Simulation summary

Task: estimate the MACE-MPA-0 (machine-learned potential) result for CaZnSi2N4 [I-4].
Answer: conventional cell volume (Z = 2) 183.4 Å³ and volume per atom 11.46 Å³

Task: estimate the MEAM (force field) result for CoPd [Pmmn] (remark: doubtful: it relaxed to a cell whose proportions differ from the given one's by over 8%).
Answer: conventional cell volume (4 atoms) 52.18 Å³

Task: estimate the r²SCAN result for CdFe₄GaNi₂ [P4̄m2].
Answer: conventional cell volume 100.8 Å³, number of atoms in the cell 8 and volume per atom 12.60 Å³

Q: What does r²SCAN give for HfN₆Ta₂Th [Pmc2₁]?
A: The conventional cell volume is 246.0 Å³ and the number of formula units Z is 2.

Q: What does HSE06 give for PbSi3CGe3 [Amm2]?
A: The conventional cell volume is 304.6 Å³ and the number of formula units Z is 2.

Q: What does HISS give for BaInSr [F4̄3m]?
A: The conventional cell volume (12 atoms) is 580.5 Å³.

Q: What does r²SCAN give for potassium chloropalladite [P4/mmm]?
A: The conventional cell volume is 203.5 Å³ and the number of atoms in the cell is 7.

Q: What does MACE-MPA-0 (machine-learned potential) give for digallium pentatelluride [I4/m]?
A: The conventional cell volume (14 atoms) is 459.6 Å³.

Task: estimate the r²SCAN result for marcasite-type nickel diantimonide.
Answer: conventional cell volume 126.8 Å³ and number of atoms in the cell 6

Task: estimate the r²SCAN+rVV10 result for C₈H₈NO₉Pr [P1̄].
Answer: conventional cell volume (Z = 2) 509.2 Å³

Q: What does GGA-PBEsol give for CaIn₈Y₃ [R3m]?
A: The conventional cell volume (hexagonal axes, 36 atoms) is 889.2 Å³.

Q: What does r²SCAN give for MgPdPrZn₃ [R3m]?
A: The conventional cell volume (hexagonal axes, 18 atoms) is 327.4 Å³.